Task: estimate the r2SCAN+U+rVV10 shifted to the HSE06 gap result for Tl2MnGeCl6 (space group R-3).
Answer: refractive index extrapolated to infinite wavelength 2.11, high-frequency dielectric constant ε∞ 4.44, real part of the complex refractive index at 589 nm 2.19, optical anisotropy Δn in the long-wavelength limit 0.032, birefringence at a wavelength of 589 nm 0.035 and Abbe coefficient 18

Q: What does HSE06+SOC give for p-type transport in HfPN3 (space group C2/c)?
A: The thermoelectric power (TEP) at 900 K with doping of 1e+18 per cubic centimetre is 712 μV K⁻¹, the thermoelectric power (TEP) at 900 K with doping of 1e+19 per cubic centimetre is 514 μV K⁻¹, the thermoelectric power (TEP) at 900 K with doping of 1e+20 per cubic centimetre is 319 μV K⁻¹ and the thermoelectric power (TEP) at 900 K with doping of 1e+21 per cubic centimetre is 145 μV K⁻¹.

Q: What does DFT-r2SCAN give for La2PdAg2 (space group Amm2)?
A: The silver 4d occupation number per atom is 9.7 and the occupied Ag 4d band center relative to the Fermi level is -5.14 eV.

Q: What does r2SCAN+SOC give for KNdPdO3 (space group C2/m) (remark: The undoped crystal's own electrons and holes change the coefficient by 10 μV/K or more up to 10¹⁸ per cm³ at 600 K and up to 10²⁰ at 900 K, and the second set's often at heavier doping and lower temperature too. Those values, of which some even have their sign reversed, hang on the gap, and on giving electrons and holes the same relaxation time. r2SCAN usually makes a gap too narrow. In the DFT code and without spin-orbit coupling, HSE06 gives these bands a gap of 2.35 eV)?
A: The intrinsic electrical conductivity divided by the relaxation time at 600 K is 0.0092 ×10¹⁸ per Ω m s and the intrinsic electrical conductivity divided by the relaxation time at 900 K is 0.23 ×10¹⁸ per Ω m s.

Task: estimate the DFT-r2SCAN result for LaYO3 (space group Ibca).
Answer: coefficient of thermal expansion (CTE) in the a direction at 300 K 7.0 ×10⁻⁶ K⁻¹, αb (300 K) 8.8 ×10⁻⁶ K⁻¹ and αc(300 K) 5.7 ×10⁻⁶ K⁻¹
In experiments on LaYO3 (Pnma), the linear thermal expansion coefficient is 11.1 10⁻⁶/K (doped with 10 mol% Sr, dry air, dilatometry) and the linear thermal expansion coefficient is 11.4 10⁻⁶/K (doped with 10 mol% Sr, moist air, dilatometry).

Task: estimate the DFT-r2SCAN result for the (Fe_Ga + Ge_Ga) complex in beta-Ga2O3 (space group C2/m).
Answer: complex binding energy for Fe_Ga^• + Ge_Ga^• ⇌ (Fe_Ga–Ge_Ga)^•• (positive means attraction) -0.34 eV, complex binding energy for Fe_Ga^× + Ge_Ga^• ⇌ (Fe_Ga–Ge_Ga)^• (positive means attraction) 0.03 eV and complex binding energy for Fe_Ga′ + Ge_Ga^• ⇌ (Fe_Ga–Ge_Ga)^× (positive means attraction) 0.46 eV

Q: What does DFT-r2SCAN give for Co2NiRh3 (space group Cmmm)?
A: The nearest-neighbour Co–Rh distance is 2.58 Å and the nearest-neighbour Ni–Rh distance is 2.58 Å.

Q: What does TASK give for FeCr2SnO6 (space group R3)?
A: The net spin moment is 0.20 μB per atom.

Q: What does optB88-vdW give for YLu2F3Br6 (space group C2/m) (uniaxial strain ε = -0.5% along [001])?
A: The ΔE vs. the undeformed cell is 0.073 meV per atom and the uniaxial stress (tension positive) is -0.175 GPa.

Task: estimate the DFT-HSE06 result for Gd3TaO4N2 (space group Cmc2_1).
Answer: formation energy per atom -2.72 eV/atom

Task: estimate the DFT-r2SCAN result for CaNi4In6 (space group I-42m).
Answer: stiffness coefficient c11 168 GPa, stiffness coefficient c12 39.4 GPa, stiffness coefficient c13 60.2 GPa, stiffness coefficient c33 159 GPa, stiffness coefficient c44 50.6 GPa and stiffness coefficient c66 31.3 GPa

Q: What does r2SCAN+rVV10 give for CdI2-type HfS2?
A: The formation energy per atom is -1.81 eV/atom.

Task: estimate the DFT-r2SCAN result for Ca2Pd4Ge3Bi (space group P-4m2).
Answer: volume-normalised absorption cross-section of a small spherical particle in water over 400–700 nm 33 μm²/μm³ and volume-normalised absorption cross-section of a small spherical particle in water over 700–1350 nm 4.0 μm²/μm³

Q: What does r2SCAN+rVV10 give for YbBr3 (space group R-3)?
A: The ytterbium 5d occupation number per atom is 1.9, the ytterbium 4f occupation number per atom is 13.2, the DOS-weighted average of E − E_VBM over occupied Yb 4f states is -1.58 eV, the bromine 4p occupation number per atom is 5.3 and the DOS-weighted average of E − E_VBM over occupied Br 4p states is -1.37 eV.

Task: estimate the MACE-MPA-0 (machine-learned potential) result for In3AlSb3As (space group Cm).
Answer: volume 32.7 Å³ per atom

Task: estimate the DFT-r2SCAN result for La7GdO12 (space group I2_12_12_1).
Answer: stiffness coefficient c44 50.7 GPa, stiffness coefficient c55 50.5 GPa and stiffness coefficient c66 51.6 GPa